Simulation summary

- Cs2SiCl5Br (space group I4mm): DFT (r2SCAN) calculated bandgap energy 3.32 eV
- Ca₄Cu (space group C2/m), (401) surface: DFT (r2SCAN) workfunction 2.82 eV
- zinc-blende ZnTe (100) covered by fcc Au (100), coincidence cell 2: r2SCAN+rVV10 (remark: this method failed a lab check: work of separation) work of separation W_sep 0.993 J m-2
- YSc₂Ga₂N₅ (space group I4/mmm): DFT (r2SCAN) hole effective mass (harmonic mean over directions) 0.332 m_e
- Rb2MgHf2O6 (space group R-3): DFT (r2SCAN) m_e* 0.57 m_e
- RbCu₃S₂ (space group C2/m): HSE06 with spin–orbit coupling S (undoped, τ ∝ 1/DOS, 900 K) -832 μV K⁻¹
- Ba2MgAl2As4 (space group C2/m): r2SCAN+rVV10 (remark: without LO-TO splitting) ω_max(Γ) 390 cm-1
- BaAlGeH (space group P3m1), at 600 K: DFT (r2SCAN) size of cubic forces relative to harmonic forces in per cent for classical thermal motion 28, percentage contribution of tunneling to thermal conductivity 2
- UO3 (space group P212121): DFT (r2SCAN) vibrational free energy at 50 K 61 meV/atom, vibrational free energy at 100 K 59 meV/atom, vibrational free energy at 200 K 47 meV/atom, vibrational free energy at 298 K 28 meV/atom, vibrational free energy at 600 K -69 meV/atom, vibrational free energy at 1000 K -253 meV/atom
- L12 CrNi₃ (space group Pm3̄m), +2% uniaxial strain along [001], other dimensions held: SevenNet-l3i5 (machine-learned potential) minimum optical phonon frequency ω_min at the Γ point (imaginary modes negative) 151.3 cm-1
- BaNiCuP₂ (space group I4̄m2): DFT (r2SCAN) reflectance dip wavelength 470 nm, reflectance R(λ_dip) 26 %
- SrPd₂GaAl (space group P4/nmm): DFT (r2SCAN) Al 3p electron count per atom (filled states) 2.2, aluminum 3p band centre (filled states only, Fermi level at zero) -2.88 eV
- xenotime-type GdAsO₄, +3.38% shear strain between [110] and [001]: DFT (r2SCAN) minimum optical phonon frequency ω_min at the Γ point (imaginary modes negative) 87.80 cm-1
- ZrAl2Ge (space group I4/mmm): DFT (r2SCAN) θ_D from the mean sound velocity 484.9 K
- LiPmSe₂ (space group R3̄m): DFT (r2SCAN) m_e* 0.44 m_e
- LuHCl (space group R3̄m), nanosheet, 3 layers: optPBE-vdW cleaving energy 0.29 J m-2